| crystal | symmetry | functional | mass-specific isochoric heat capacity at 298 K [kJ/(kg K)] |
|---|---|---|---|
| rubidium tetrafluoroaurate(III) (RbAuF4) | I4/mcm | DFT-r2SCAN | 0.361 |
| stannous phosphite (SnHPO3) | Cc | r²SCAN+rVV10 | 0.466 |
| Sr4NiO6 | R-3c | r²SCAN+U | 0.452 |
| ZnCN2 | I-42d | DFT-r2SCAN | 0.624 |
| K2TiF5 | Pnma | r²SCAN+U | 0.793 |
| LiC5H3O4N2·H2O | P1 | r²SCAN+rVV10 | 1.11 |
| V2O3(OH)2 | C2/m | r²SCAN+U+rVV10 | 0.742 |
| indium chromium fluoride In2CrF5 | P-1 | r²SCAN+U+rVV10 | 0.465 |
| RbIn3Cr2O8(OH)6 | R-3m | DFT-r2SCAN | 0.553 |
| C5H9NO2PbS | P2_1 | r²SCAN+rVV10 | 0.545 |
| K5Li2EuF10 | Pnma | DFT-r2SCAN | 0.719 |
| cesium rubidium potassium iodide Cs2Rb3KI6 | C2/m | r²SCAN+rVV10 | 0.224 |
| magnesium manganese oxide MgMn5O8 | I-4m2 | r²SCAN+U | 0.619 |
| barium palladium oxide Ba4PdO6 | R-3c | DFT-r2SCAN | 0.317 |
| CaNbSi2O7 | C2 | DFT-r2SCAN | 0.614 |
| Cs2CdBr2Cl2 | I4/mmm | r²SCAN+rVV10 | 0.280 |
| BiMnS2Cl | Pnma | DFT-r2SCAN | 0.323 |
| Ba-Mg-Bi compound BaMg2Bi2 | P-3m1 | r²SCAN+rVV10 | 0.199 |
| barium copper scandium sulfide BaCuScS3 | Cmcm | DFT-r2SCAN | 0.405 |
| Ag2CdSiS4 | I-42m | DFT-r2SCAN | 0.369 |
| cuprous nitrate (CuNO3) | R-3c | DFT-r2SCAN | 0.675 |
| BaCaMgSbP | Cmc21 | r²SCAN+rVV10 | 0.332 |
| barium indium gallium selenide Ba2InGaSe5 | Cmc2_1 | r²SCAN+rVV10 | 0.254 |
| neodymium nickel manganese oxide Nd2NiMnO6 | P2_1/c | r²SCAN+U | 0.392 |